When α-vanadium pentoxide is calculated with HSE06, on the structure from r2SCAN+U, of the electrons alone, at long wavelengths, the HSE06 refractive index is 2.124 and the HSE06 birefringence is 0.431. When it is measured, the refractive index is 2.42.